Calculated properties

1. BaSi₇P₁₀ (P1, no. 1), H interstitial: DD-RSH-CAM charge-state transition level (+/0) referenced to the VBM 1.35 eV, donor ionization energy (+/0) 0.03 eV
2. amorphous ZnSnO3, Hf on Sn's site, mean over sites: hybrid DFT (HSE06) (remark: this method failed its lab check; a learned potential made the glass) charge-state transition level (+/0) referenced to the VBM 0.76 eV, donor ionization energy (+/0) 1.74 eV
3. brownmillerite-type Sr₂In₂O₅, interstitial In: r²SCAN with HSE06 band edges charge-state transition level (+/0) referenced to the VBM 2.28 eV, donor ionization energy (+/0) 0.03 eV
4. Sb₄(P₂Se₆)₃ (P2₁/c, no. 14), substitutional Br impurity at the Se site, 4e (0.43, 0.14, 0.38): r²SCAN+rVV10 with HSE06 band edges charge-state transition level (+/−) referenced to the VBM 1.29 eV, charge-state transition level (+/−) under the CBM 0.78 eV
5. tetragonal SrHfO₃ (I4/mcm, no. 140), substitutional Al impurity at the Hf site: hybrid DFT (HSE06) (remark: The perfect crystal gains by a distortion that a defect or a carrier set off in another calculation, so it is probably unstable at 0 K, and these numbers are for the undistorted form) charge-state transition level (+/−) referenced to the VBM 1.07 eV, charge-state transition level (+/−) under the CBM 4.66 eV
6. InSb₂S₄Cl (C2/m, no. 12), antisite In on the Sb sublattice, lattice site 4i, frac. coords [0.45, 0, 0.22]: hybrid DFT (HSE06) (remark: further charges may be stable) charge-state transition level (0/2−) referenced to the VBM 1.59 eV, charge-state transition level (0/2−) under the CBM 0.61 eV
7. C₄H₄BrN₂NaO₃ (C2/c, no. 15), missing H atom, 8f site, fractional coordinates 0.21, 0.04, 0.23: hybrid DFT (HSE06) charge-state transition level (+/0) referenced to the VBM 1.27 eV, donor ionization energy (+/0) 3.20 eV, acceptor ionization energy (0/−) 1.86 eV, charge-state transition level (0/−) under the CBM 2.61 eV
8. ScWN3 (R3c), W vacancy: hybrid DFT (HSE06) (remark: further charges may be stable) charge-state transition level (2+/6−) referenced to the VBM 1.93 eV, charge-state transition level (2+/6−) under the CBM 0.51 eV
9. Mg2InPN4 (Pmn21), Pr on In's site: r²SCAN with HSE06 band edges (remark: 4f levels left out) charge-state transition level (+/0) referenced to the VBM 0.10 eV, donor ionization energy (+/0) 3.12 eV
10. BeAl2SiN4 (I-42m), Al on Be's site: DD-RSH-CAM charge-state transition level (+/0) referenced to the VBM 5.59 eV, donor ionization energy (+/0) 0.07 eV
11. GaS (P6̄m2, no. 187), substitutional As impurity at the S site, crystallographic position 2i, (x, y, z) = (2/3, 1/3, 0.15): r²SCAN+rVV10 with HSE06 band edges acceptor ionization energy (0/−) 0.50 eV, charge-state transition level (0/−) under the CBM 1.89 eV
12. melt-quenched amorphous Ga₄₀O₆₀, substitutional I impurity at the O site, site average: hybrid DFT (HSE06) (remark: this method failed its lab check; a learned potential made the glass; only 2 of 6 sites gave a value) charge-state transition level (+/0) referenced to the VBM 4.19 eV, donor ionization energy (+/0) -0.41 eV, acceptor ionization energy (0/−) 2.90 eV, charge-state transition level (0/−) under the CBM 0.88 eV
13. ZnSb2O6 (P42/mnm), F on O's site, site 8j at 0.3 0.3 0.33: hybrid DFT (HSE06) charge-state transition level (+/0) referenced to the VBM 2.74 eV, donor ionization energy (+/0) 0.03 eV
14. BaAgSb (P6₃/mmc, no. 194), missing Ag atom: r²SCAN+rVV10 with HSE06 band edges acceptor ionization energy (0/−) 0.01 eV, charge-state transition level (0/−) under the CBM 0.50 eV
15. skutterudite IrAs₃, substitutional Si impurity at the As site: DD-RSH-CAM acceptor ionization energy (0/−) 0.00 eV, charge-state transition level (0/−) under the CBM 0.51 eV
16. delafossite AgScO₂, missing O atom: DD-RSH-CAM (remark: further charges may be stable) charge-state transition level (2+/+) referenced to the VBM 1.48 eV, charge-state transition level (2+/+) under the CBM 2.76 eV, charge-state transition level (+/0) referenced to the VBM 2.26 eV, donor ionization energy (+/0) 1.98 eV
17. Bi₂MgO₆ (P4₂/mnm, no. 136), interstitial O: hybrid DFT (HSE06) (remark: further charges may be stable) charge-state transition level (2+/+) referenced to the VBM 0.86 eV, charge-state transition level (2+/+) under the CBM 0.18 eV
18. ordered ZnSe₀.₂S₀.₈ (I4̄m2, no. 119), antisite Se on the Zn sublattice, 4e (0, 0, 0.2): hybrid DFT (HSE06) charge-state transition level (−/2−) referenced to the VBM 2.26 eV, charge-state transition level (−/2−) under the CBM 0.78 eV
19. wurtzite AlN, N-Hf pair (Nᵢ–Hf_Al): hybrid DFT (HSE06) charge-state transition level (2+/+) referenced to the VBM 0.76 eV, charge-state transition level (2+/+) under the CBM 4.83 eV, charge-state transition level (+/0) referenced to the VBM 1.86 eV, donor ionization energy (+/0) 3.74 eV, charge-state transition level (0/2−) referenced to the VBM 4.36 eV, charge-state transition level (0/2−) under the CBM 1.24 eV
20. SrO2 (C2/c), S on O's site: r²SCAN with HSE06 band edges (remark: further charges may be stable) charge-state transition level (+/0) referenced to the VBM 1.66 eV, donor ionization energy (+/0) 3.52 eV
21. Cu₂SiS₃ (Cmc2₁, no. 36), antisite Si on the S sublattice, Wyckoff position 4a (0, 0.34, 0.84): hybrid DFT (HSE06) (remark: further charges may be stable) acceptor ionization energy (0/−) 0.82 eV, charge-state transition level (0/−) under the CBM 1.64 eV, charge-state transition level (−/2−) referenced to the VBM 1.85 eV, charge-state transition level (−/2−) under the CBM 0.61 eV
22. La₃BO₃N₂ (Pnma, no. 62), substitutional F impurity at the O site, 4c site (0.47, 0.25, 0.11): r²SCAN with HSE06 band edges (remark: further charges may be stable) charge-state transition level (+/0) referenced to the VBM 2.13 eV, donor ionization energy (+/0) 0.02 eV
23. amorphous HfAl2O5, interstitial Cl, mean over sites: DFT (r2SCAN) (remark: the same calculation in HSE06 failed its lab check; a learned potential made the glass) charge-state transition level (+/0) referenced to the VBM 0.75 eV, acceptor ionization energy (0/−) 0.64 eV, charge-state transition level (+/−) referenced to the VBM 0.70 eV
24. La3Mo4O16F (P-1), O on F's site: hybrid DFT (HSE06) (remark: further charges may be stable) charge-state transition level (+/−) referenced to the VBM 1.98 eV, charge-state transition level (+/−) under the CBM 3.11 eV
25. ordered Hf₀.₅Zr₀.₅O₂ (Pc, no. 7), H-W pair (Hᵢ–W_Hf), modeled as an ordered alloy: hybrid DFT (HSE06) acceptor ionization energy (0/−) 4.13 eV, charge-state transition level (0/−) under the CBM 1.46 eV, charge-state transition level (−/2−) referenced to the VBM 4.61 eV, charge-state transition level (−/2−) under the CBM 0.97 eV
26. Pb₂NbO₂(SeO₃)₂Cl (P2₁, no. 4), H interstitial: hybrid DFT (HSE06) charge-state transition level (+/−) referenced to the VBM 3.01 eV, charge-state transition level (+/−) under the CBM 0.58 eV
27. Ba₇Zr(BO₃)₆ (R3̄, no. 148), H interstitial: r²SCAN with HSE06 band edges charge-state transition level (+/−) referenced to the VBM 3.35 eV, charge-state transition level (+/−) under the CBM 2.39 eV
28. AgAlSiSe₄ (I4̄, no. 82), antisite Se on the Al sublattice: r²SCAN+rVV10 with HSE06 band edges (remark: further charges may be stable) acceptor ionization energy (0/−) 1.27 eV, charge-state transition level (0/−) under the CBM 1.67 eV, charge-state transition level (−/3−) referenced to the VBM 2.37 eV, charge-state transition level (−/3−) under the CBM 0.57 eV
29. Mg2TaN3 (C2/m), interstitial H: r²SCAN with HSE06 band edges charge-state transition level (+/0) referenced to the VBM 2.13 eV, donor ionization energy (+/0) 0.00 eV
30. Cs₂LiScCl₆ (R3̄m, no. 166), interstitial Li: r²SCAN+rVV10 with HSE06 band edges (remark: further charges may be stable) charge-state transition level (+/0) referenced to the VBM 4.03 eV, donor ionization energy (+/0) 1.38 eV
31. TiSn₂O₄ (P4₂/mbc, no. 135), interstitial Ti: r²SCAN with HSE06 band edges charge-state transition level (4+/3+) referenced to the VBM 1.33 eV
32. SrIn2O4 (Pnma), Sr vacancy: r²SCAN with HSE06 band edges (remark: further charges may be stable) charge-state transition level (3+/2+) referenced to the VBM 0.62 eV, charge-state transition level (3+/2+) under the CBM 2.84 eV, charge-state transition level (2+/0) referenced to the VBM 0.69 eV, charge-state transition level (2+/0) under the CBM 2.77 eV, acceptor ionization energy (0/−) 1.05 eV, charge-state transition level (0/−) under the CBM 2.41 eV